| Compound | Space group | Method | Result |
|---|---|---|---|
| Mg4MnN4 | P-1 | r2SCAN with spin–orbit coupling | anisotropy constant K 0.33 MJ/m³; magnetic anisotropy ΔE 0.21 meV per magnetic atom |
| MgTi2FeIr2Ga2 | No. 115 | r2SCAN with spin–orbit coupling | anisotropy constant K 0.59 MJ/m³; magnetic anisotropy ΔE 0.42 meV per magnetic atom |
| CsMnSbCl6 | No. 149 | r2SCAN with spin–orbit coupling | anisotropy constant K 0.0069 MJ/m³; magnetic anisotropy ΔE 0.013 meV per magnetic atom; spin magnetization 0.19 T |